| compound | space group | theory | result |
|---|---|---|---|
| Ti₂TaC | P2₁/m | DFT (r2SCAN) | unit-cell volume (80 atoms) 1151 Å³ |
| WRu₂Zn | Fm3̄m | HSEsol | unit cell volume (16 atoms) 218.2 Å³; volume per atom 13.64 Å³ |
| NaMg₃Hg₂ | Pmma | DFT (r2SCAN) | volume of the unit cell (Z = 2) 260.4 Å³ |
| hexagonal perovskite Ba₅Nb₄O₁₅ | - | vdW-DF-cx | volume of the conventional unit cell 339.4 Å³; number of formula units Z 1 |
| Zn₂SiGeAs₄ | Pc | DFT (PBEsol) | volume of the conventional unit cell 350.5 Å³; number of formula units Z 2 |
| HfZrTiN₃ | P3m1 | DFT (PBEsol) | unit cell volume (Z = 1) 65.07 Å³ |
| pyrite-type rhodium diselenide | Pa3̄ | BLYP | cell volume 241.9 Å³; number of formula units Z 4 |
| L12 Fe₃Ge | - | DFT (PBEsol) | cell volume (4 atoms) 46.04 Å³ |
| SrAg3Ga2 | P6/mmm | hybrid DFT (HSE06) | unit cell volume 127.8 Å³; number of atoms in the cell 6; volume per atom 21.29 Å³ |
| Tm₄NiCd | F4̄3m | DFT (PBE) | unit cell volume (Z = 16) 2358 Å³; volume per atom 24.56 Å³ |
| MgBePH | P3m1 | rSCAN | unit cell volume 48.31 Å³; number of atoms in the cell 4 |
| KSmMo₂O₈ | I4̄ | DFT (r2SCAN) | conventional cell volume 337.0 Å³; number of formula units Z 2 |
| LiAuS | Cmcm | vdW-DF3-opt2 | volume of the unit cell (Z = 4) 234.4 Å³ |
| La₂AlRuS₆ | P4/mmm | MACE-MPA-0 (machine-learned potential) | cell volume V (Z = 1) 208.0 Å³ |
| AlGa3N4 | Amm2 | hybrid DFT (HSE06) | volume of the unit cell 185.9 Å³; number of formula units Z 2 |
| zinc-blende ZnS | F4̄3m | PET-OMat-S (machine-learned potential) | unit cell volume (Z = 4) 161.6 Å³; volume per atom 20.20 Å³ |
| Nb₄BCO₂ | P3̄m1 | DFT (PBEsol) | cell volume V 91.33 Å³; number of atoms in the cell 8 |
| trigonal Te | P3121 | DFT (PBEsol) | volume of the conventional unit cell (3 atoms) 96.08 Å³ |
| Cu₂AlO₄ | Fd3̄m | DFT (r2SCAN) | volume of the conventional unit cell 541.5 Å³; number of formula units Z 8 |
| ZrNb2Al | Cmcm | DFT (r2SCAN) | unit cell volume (Z = 4) 304.6 Å³; volume per atom 19.04 Å³ |
| AuIn | Fm3̄m | PBE+D3 | unit-cell volume 180.4 Å³; number of atoms in the cell 8; volume per atom 22.55 Å³ |
| K₂CuU₃S₈ | R3m | r2SCAN+rVV10 | volume of the unit cell (hexagonal axes, Z = 3) 1251 Å³; volume per atom 29.79 Å³ |
| CoPt₂NiSi₂ | R3m | DFT (PBEsol) | unit-cell volume (hexagonal axes) 254.6 Å³; number of atoms in the cell 18 |
| In5Ga2SbN8 | P3m1 | DFT (PBEsol) | unit cell volume 236.6 Å³; number of atoms in the cell 16 |